DFT results

compound; symmetry; system; functional; result
Li₅Ni₂F₁₂; No. 5; -; r2SCAN+U; "crystallographic density Dx 3.55 g/cm³; decomposition energy (negative if stable) 41 meV atom⁻¹"
CdCrO₃; No. 62; -; r2SCAN+U; volume 10.4 Å³/atom
CaMnO4; I41/amd; -; r2SCAN; net magnetic moment μ 0.17 μB per atom
antifluorite Rb2S; Fm-3m; +2.4% biaxial strain in the (110) plane; rev-vdW-DF2; computed energy band gap 1.77 eV